| crystal | symmetry | system | experimental value | functional | remark | result |
|---|---|---|---|---|---|---|
| Na3HoCl6 | No. 14 | - | - | r2SCAN+rVV10 | 4f levels left out | energy above hull (E_hull) 4 meV per atom; density ρ 3.07 g/cc |
| YAu3Zn2 | P63/mmc | - | - | r²SCAN | - | imaginary part of the dielectric constant due to interband transitions at 0.5 eV 65; imaginary part of the dielectric constant due to interband transitions at 0.75 eV 63; imaginary part of the dielectric constant due to interband transitions at 1 eV 39; imaginary part of the dielectric constant due to interband transitions at 1.25 eV 30; imaginary part of the dielectric constant due to interband transitions at 1.5 eV 25; imaginary part of the dielectric constant due to interband transitions at 2 eV 16 |
| CoTi3S6 | No. 182 | - | CoTi3S6 (phase not stated): saturation moment per atom 0.05 μB (saturation moment, per intercalated metal atom) | r²SCAN | - | magnetisation μ_0M 0.068 T; degree of spin polarisation at the Fermi energy -94 % |
| Co3CuAl4 | No. 123 | - | - | r²SCAN | - | highest magnetic moment on any atom 0.68 μB; magnetisation μ_0M 0.00 T; magnitude of the spin polarization at the Fermi level 0.00 % |
| Nb4V2In3C3 | No. 15 | - | - | r²SCAN | - | free-carrier plasma frequency 3.23 eV; root-mean-square Fermi velocity 3.45 ×10⁵ m/s; ρλ 17.4 ×10⁻¹⁶ Ω m²; minimum plasma energy ħω_p 2.48 eV; ħω_p (max) 3.59 eV; ρλ product along the best axis 14.6 ×10⁻¹⁶ Ω m² |
| Lu3ZrRu4 | No. 12 | - | - | r²SCAN | - | volume per atom 17.9 Å^3/atom |
| SrCa2Te3 | P-3m1 | - | - | HSE06 | - | theoretical band gap 2.31 eV |
| Sr3ZnTc2O9 | P-3m1 | - | - | r²SCAN | - | net magnetic moment μ 0.00 Bohr magnetons per atom |
| Ti2Pt3Ga | No. 10 | - | - | r²SCAN | - | Ga 4p electron count per atom (filled states) 2.4; E_F-referenced center of mass of the occupied Ga 4p partial DOS -4.66 eV |
| C40 VSi2 | - | (10-11) surface | - | r²SCAN | - | E_surf 2.14 J m-2 |
| LaInS3 | No. 11 | - | - | r²SCAN | - | rate of change of the band gap with pressure -9.6 meV/GPa; theoretical derivative of the band gap with respect to ln V 0.64 eV; theoretical volume deformation potential of the minimum direct band gap -0.13 eV; K 67.2 GPa |
| RuCu3Al4 | No. 123 | - | - | MACE-MPA-0 (machine-learned potential) | - | volume per atom 13.2 Å^3/atom |
| W8Fe | No. 139 | - | - | r²SCAN | - | C11 479 GPa; C12 198 GPa; C13 201 GPa; C33 508 GPa; C44 145 GPa; C66 145 GPa |
| Mg3Ga4Al2 | No. 12 | - | - | r²SCAN | - | EFG tensor eigenvalue V_zz for Al -1.32 ×10²¹ V/m²; aluminum electric field gradient (EFG) asymmetry parameter 0.36; magnitude of e²qQ/h at the Al site 4.68 MHz; highest NQR transition frequency for Al 1.37 MHz |
| amorphous La2Hf2O7 | - | Mo on Hf's site, mean over sites | - | HSE06 | this method failed its lab check; a learned potential made the glass | U_eff (q = +1) 0.76 eV; U_eff (q = 0) 0.60 eV |
| CaMnIrGe2 | No. 119 | (103) surface, outermost layer Mn, subsurface Ge | - | r²SCAN | - | WF 3.63 eV |
| Hf15SiO32 | No. 1 | - | - | r²SCAN | - | electron m* at 8° relative to the a–b plane normal 1.6 m_e; effective mass m_n* for electrons 8° away from [1−10] 3.2 m_e; effective mass m_n* for electrons 11° away from [110] 6.7 m_e |
| Zr2Cu3Al | No. 194 | - | - | r²SCAN | - | imaginary part of the dielectric constant due to interband transitions at 3 eV 9.1; imaginary part of the dielectric constant due to interband transitions at 5 eV 8.0 |
| Mg2Ni3Al | No. 166 | - | - | r²SCAN | - | theoretical band gap 0.00 eV |
| Pt3Cd2Ga | R-3m | - | - | r²SCAN | - | unscreened Drude plasma frequency ħω_p 4.40 eV; minimum unscreened plasma energy over polarizations 3.52 eV; lowest plasmon energy 13.26 eV; plasmonic figure of merit −ε′/ε″ at 633 nm 0.11; fraction of incident sunlight absorbed by an opaque specimen 41 %; visible transmittance T_vis at a film thickness of 10 nm 22 % |
| RhPdGe2 | No. 26 | - | - | r²SCAN | - | C44 95.3 GPa; C55 90.5 GPa; C66 77.3 GPa |
| MnFeB | Cmcm | - | - | r²SCAN | - | formation energy -0.27 eV/atom |
| InSbO3 | - | 2D sheet | - | HSE06 | - | VBM depth below vacuum 6.25 eV |
| rock-salt CdO | - | positive charge carriers (holes) | - | HSE06 + spin-orbit coupling | - | (PF/τ)_max (300 K) 100 ×10¹⁰ W/(m K² s); (PF/τ)_max (600 K) 200 ×10¹⁰ W/(m K² s); (PF/τ)_max (900 K) 250 ×10¹⁰ W/(m K² s) |
| BaBe(PO4)F | No. 9 | - | - | r2SCAN shifted to the HSE06 gap | - | E_onset (direct absorption, α = 1/μm) 8.69 eV; theoretical absorption threshold measured from the band-gap energy 0.57 eV; E_onset (direct absorption, α = 10/μm) 8.85 eV; direct absorption coefficient at 589 nm 0.00 per μm; limiting efficiency of a 0.5-micrometre-thick solar cell based on the direct absorption spectrum 0.0 % |
| CaCr2S4 | No. 10 | magnetic ordering: UUD | - | TASK | - | highest spin moment of any atom 3.029 μB |
| Rh2S3 | No. 167 | 600 K | - | r²SCAN | - | wavenumber below which vibrational modes carry 50% of the heat current 84 cm^-1; wavenumber below which vibrational modes carry 90% of the heat current 147 cm^-1 |
| NdSb(100)/ZrRh3(100) interface | - | - | - | r2SCAN+rVV10 | - | separation work 2.67 J m-2; shortest film–substrate distance 2.58 Å; CPD -0.796 eV |
| PdIr3Se8 | No. 12 | - | - | r2SCAN+rVV10 | - | formation energy -0.34 eV/atom |
| Sr2SnF8 | No. 8 | - | - | r²SCAN | - | energy above hull (E_hull) 36 meV per atom; energy of cohesion 4.81 eV/atom; density ρ 5.03 g/cc; formation energy with SOC -3.543 eV/atom |
| NaTl3Ce2S6 | No. 12 | - | - | r2SCAN+rVV10 | - | density of states effective mass for electrons 27 m_e; electron effective density of states (Nc) at 300 K 3.5e+21 per cm³; energy separation to the next conduction band 0.00 eV; m_h* 0.88 m_e; hole density-of-states effective mass 0.99 m_e; effective density of states in the valence band at 300 K 2.5e+19 per cm³ |
| Zn2Al2S2Se3 | No. 164 | - | - | rev-vdW-DF2 | - | unit cell dimension a 3.783 Å; c 15.52 Å; density ρ 4.193 g/cc; mean nearest-neighbour distance 2.374 Å |